DFT results

With GGA-PBEsol, we obtain for Co3Ni (space group P4/mmm) (remark: doubtful) a cell length a of 2.877 angstrom and a lattice constant c of 10.22 angstrom.
Calculations on a disordered solid solution of Cu0.625Zn0.375WO4 (space group P2/c) with r²SCAN (remark: The cell didn't keep the structure that is given, since it was strained by 5%, so its values are those of a distorted form) yield a mixing enthalpy ΔH_mix of 5.5 meV per atom, an interaction parameter Ω of 0.141 eV per shared site, a net magnetic spin moment μ_spin of 0.00 μB per atom, a density of 7.82 g/cm³ and a volume in excess of the Vegard's law prediction of 0.2 %.
Calculations on Pd9TaZr2 (space group P4/mmm) with r²SCAN yield a Drude plasma frequency of 2.49 eV, an rms Fermi velocity ⟨v_F²⟩^(1/2) of 2.47 ×10⁵ m/s, a resistivity–mean free path product (ρλ) of 21.7 ×10⁻¹⁶ Ω m², a lowest plasma frequency ωp of 2.12 eV, a largest principal value of ωp of 2.65 eV and a resistivity–mean free path product along the best axis of 19.4 ×10⁻¹⁶ Ω m².
With r²SCAN, we obtain for Ca2MgAg3Zn4 (space group P-4m2) a resistivity–mean free path product along the worst axis of 15.6 ×10⁻¹⁶ Ω m².
Calculations on Cu3PSe4 (space group P-43m) with GGA-PBEsol yield a density of states within about 0.2 eV of the Fermi energy of 0.329 states/eV per atom, a G_VRH of 23.93 GPa, a polycrystalline Young's modulus (Hill) of 64.89 GPa, a C11 of 94.34 GPa, a C12 of 65.25 GPa and a C44 of 33.41 GPa.
Calculations on the cubic CdS (110)/cubic BeS (110) interface with r2SCAN+rVV10 yield a work of separation of 0.417 J/m², a minimum distance across the interface d_min of 2.13 angstrom and an interface dipole Δ of -0.362 eV.
Calculations on Nb3Mo2TiC3 (space group R3) with r²SCAN yield a density of 7.679 g/cm³, a mean nearest-neighbour (NN) spacing of 2.138 angstrom, a cell length a of 5.349 angstrom, a lattice constant c of 14.52 angstrom and an average Mo-site bond length (3 nearest neighbors) of 2.120 angstrom.
With r²SCAN, we obtain for ScY3C2Te2 (space group P3m1) a PDOS(EF) of yttrium 4d orbitals per eV per atom of Y of 0.16, a PDOS(EF) of scandium 3d orbitals per eV per atom of Sc of 0.14, a PDOS(EF) of carbon 2p orbitals per eV per atom of C of 0.038, a PDOS(EF) of tellurium 5s orbitals per eV per atom of Te of 0.001 and a PDOS(EF) of tellurium 5p orbitals per eV per atom of Te of 0.11.
With r²SCAN, we obtain for TlRbCsF3 (space group P2_1/m) a convex hull distance ΔE_hull of 63 meV per atom, an energy of cohesion of 3.50 eV/atom, a density of 5.39 g/cm³ and an E_form (SOC) of -2.452 eV/atom.
Calculations on holes in Sr2MgBiSb (space group Cmc21) with r2SCAN + spin-orbit coupling (remark: The undoped crystal's own electrons and holes change the coefficient by 10 μV/K or more up to 10¹⁸ per cm³ at 900 K, and the second set's often at heavier doping and lower temperature too. Those values hang on the gap, and on giving electrons and holes the same relaxation time. r2SCAN usually makes a gap too narrow. HSE06 gives these bands a gap of 0.88 eV) yield a maximum power factor divided by relaxation time at 300 K of 5.9 ×10¹⁰ W/(m K² s), a maximum power factor divided by relaxation time at 600 K of 14 ×10¹⁰ W/(m K² s) and a maximum power factor divided by relaxation time at 900 K of 21 ×10¹⁰ W/(m K² s).
Calculations on Zn6Mg6La (space group Immm) with r²SCAN yield a minimum Zn–Zn interatomic distance of 2.69 angstrom, a Mg–Zn nearest-neighbor distance of 2.79 angstrom, a minimum Mg–Mg interatomic distance of 2.84 angstrom and a La–Mg nearest-neighbor distance of 3.30 angstrom.
With r2SCAN+U, we obtain for MnCrSnO6 (space group P42nm) (at 300 K) a lattice thermal conductivity along the a axis of 16 W m⁻¹ K⁻¹, a κph ∥ b of 16 W m⁻¹ K⁻¹ and a lattice thermal conductivity κl in the c direction of 19 W m⁻¹ K⁻¹.
With r²SCAN, we obtain for K3NaTh2O6 (space group C2/c) a wavenumber ν̃ of the most intense IR line of 252 cm⁻¹, a maximum IR mode intensity of 1392 km/mol, a total infrared absorption intensity of 7504 km/mol and a maximum polar-mode LO frequency ωLO of 558 cm⁻¹.
With r²SCAN, we obtain for B20 FeGe (space group P213) a vibrational free energy at 50 K of 33 meV per atom, a vibrational free energy at 100 K of 30 meV per atom, a vibrational free energy at 200 K of 14 meV per atom, a vibrational free energy at 298 K of -13 meV per atom, a vibrational free energy at 600 K of -139 meV per atom and a vibrational free energy at 1000 K of -365 meV per atom.
Measurements on Cu3Zr2 (amorphous) find a Debye temperature of 230 K (calorimetric). With GGA-PBEsol, we obtain for Cu3Zr2 (space group P4/nmm) a C33 of 193.8 GPa, a C44 of 63.04 GPa, a ν_VRH of 0.344, a longitudinal wave velocity of the polycrystalline aggregate of 5.005 km/s, a vt (polycrystal) of 2.440 km/s and a Debye characteristic temperature from elastic data of 325.9 K.
With r2SCAN+rVV10, we obtain for thallium(I) sulfide (space group Fd-3m) a shear modulus of elasticity of 9 GPa and a Young's modulus of elasticity of 24 GPa.
With r2SCAN+U, we obtain for Ni4MgO8 (space group R-3m) (at 600 K) an intragranular κ_lat along the a axis (grain size 100 nm) of 14 W m⁻¹ K⁻¹, a lattice thermal conductivity along the b axis within a single 100 nm grain of 14 W m⁻¹ K⁻¹ and a lattice contribution to the thermal conductivity along c within one grain of size 100 nm of 2.8 W m⁻¹ K⁻¹.
With revPBE0, we obtain for Ca2GeS4 (space group P2_1/m) (-2.4% uniaxial strain along [001]) a theoretical direct gap Eg,dir of 4.148 eV.
Calculations on Al3Cu2La3 (space group Cmcm) with r²SCAN yield a PDOS(EF) of lanthanum 5d orbitals per eV per atom of La of 0.80, a PDOS(EF) of lanthanum 4f orbitals per eV per atom of La of 0.086, a PDOS(EF) of copper 3d orbitals per eV per atom of Cu of 0.12 and a PDOS(EF) of aluminum 3p orbitals per eV per atom of Al of 0.51.
With r2SCAN+rVV10 shifted to the HSE06 gap, we obtain for Li4Y3PuTe8 (space group R-3m) a n(E ⊥ c) at 589 nm of 3.29 and a refractive index at 589 nm for light polarized along c of 2.95.
With r²SCAN, we obtain for Hf4CaSr3O12 (space group Pm) a wavenumber ν̃ of the most intense IR line of 220 cm⁻¹, a maximum IR mode intensity of 2512 km/mol, a total infrared absorption intensity of 21918 km/mol and a maximum polar-mode LO frequency ωLO of 808 cm⁻¹.
With r²SCAN, we obtain for Na3HoSc2Se6 (space group C2/m) a volume of 23.7 Å^3/atom.
Calculations on a-Sb0.3P0.08Te0.62 with r2SCAN+rVV10 (remark: a learned potential made the glass) yield a density of 5.71 g/cm³.
With r²SCAN, we obtain for the (111) surface of K2NiF6 (space group Fm-3m) (14.0 Å film) a surface electron affinity (EA) of 5.60 eV.
With r²SCAN, we obtain for Al4Co5Cr (space group P4/mmm) (remark: metallic, and in good metals electrons carry most of the heat) a bulk-to-shear modulus ratio of 1.59, a longitudinal sound velocity vL of 7.38 km/s, a transverse elastic wave velocity vt of 4.32 km/s, a mean sound speed of 4.79 km/s, a θD of 634 K and a glass limit of κ_lat of 1.8 W m⁻¹ K⁻¹.
With r²SCAN, we obtain for GaPtMg2 (space group P6_3/mmc) an absorptive part of the interband relative permittivity at 3 eV of 10 and an absorptive part of the interband relative permittivity at 5 eV of 6.5.
Calculations on Mn3O5F (space group P-1) with r2SCAN+U yield an average Bader charge of Mn of 2.01 e, an average Bader charge of O of -1.06 e and an average Bader charge of F of -0.74 e.
With HSE, we obtain for In6Rh7PtSc2 (space group Pm) a mixing enthalpy with respect to R-3m ScRh4In3 and R-3m ScPt4In3 of 8.433 meV per atom.
With r2SCAN+rVV10, we obtain for the bcc Cr (100)/hexagonal MoN (10-10) interface a work of separation of 4.20 J/m² and a minimum distance across the interface d_min of 1.84 angstrom.
With r2SCAN+U, we obtain for AlAu2FeO4 (space group C2/m) a shear modulus of elasticity of 63 GPa and a Young's modulus of elasticity of 170 GPa.
Calculations on GdLaO2 (space group R-3m) with r²SCAN yield a shear modulus of elasticity of 79 GPa and a Young's modulus of elasticity of 196 GPa.
With r2SCAN+rVV10 shifted to the HSE06 gap, we obtain for UBr2F2 (space group C2/m) a refractive index along the b axis at 589 nm of 1.68, a 589 nm refractive index along an indicatrix axis inclined at 43° to a of 1.75 and a n (λ = 589 nm, E at 43° to c) of 2.03.